Ba2VS4 (I4/mmm)
functional: r2SCAN with spin–orbit coupling
spin magnetization: 0.07 T

YAg2F6 (C2/m)
functional: r2SCAN with spin–orbit coupling
spin magnetization: 0.08 T

ZrNiRhPt (Pmmm)
functional: r2SCAN with spin–orbit coupling
spin magnetization: 0.12 T

Nb3Fe8Ni (R3m)
functional: r2SCAN with spin–orbit coupling
spin magnetization: 1.22 T

MgMnNi2 (P4/mmm)
functional: r2SCAN with spin–orbit coupling
spin magnetization: 1.12 T

Ti4CoIn3 (P4/mmm)
functional: r2SCAN with spin–orbit coupling
spin magnetization: 0.08 T

MgNiRh4In2 (P4/mmm)
functional: r2SCAN with spin–orbit coupling
spin magnetization: 0.23 T

CsCrV2O7 (P2/c)
functional: r2SCAN with spin–orbit coupling
spin magnetization: 0.24 T